Computed values

Q: What does r²SCAN give for Zr3MoC2N2 in Cm?
A: The unit cell volume (16 atoms) is 191.5 Å³ and the volume per atom is 11.97 Å³.

Q: What does r2SCAN+rVV10 give for Cs2CrAs2 in Ibam?
A: The unit cell volume is 705.6 Å³ and the number of formula units Z is 4.

Q: What does r²SCAN give for Zr3Bi2Te in Cmcm?
A: The unit cell volume (Z = 4) is 594.5 Å³.

Task: estimate the GGA-PBEsol result for Sr4Si3O10 in I4/mmm.
Answer: unit cell volume 362.4 Å³ and number of atoms in the cell 34

Task: estimate the r²SCAN result for Hf2IrRhPd2Ga2 in P-4m2.
Answer: unit cell volume 126.7 Å³ and number of atoms in the cell 8

Task: estimate the mBEEF result for AuCuZnAl in F-43m.
Answer: unit cell volume (Z = 4) 225.9 Å³

Task: estimate the MACE-MPA-0 (machine-learned potential) result for K2Pb2Ge2O7 in P-3.
Answer: unit cell volume (Z = 1) 245.2 Å³ and volume per atom 18.86 Å³

Q: What does LDA give for AgNaVF6 in F-43m?
A: The unit cell volume (36 atoms) is 558.6 Å³ and the volume per atom is 15.52 Å³.